formula  theory  remark  result
crystalline MoNbN2 on amorphous HfSiO4  DFT-r2SCAN  a learned potential made the glass  work function of the parted electrode 3.168 eV; unrelaxed work of separation 1.560 J/m²
largely disordered Sc₃Ni deposited on Al₂O₃, with 7 interfacial O atoms per nm²  DFT-r2SCAN  a learned potential made the glass  work function of the parted electrode 3.158 eV